[r2SCAN] ErPdTl (space group P-62m): bulk modulus B = 96 GPa
[r2SCAN] intermetallic PrCoAl4 (space group Pmma, no. 51): bulk modulus B = 95 GPa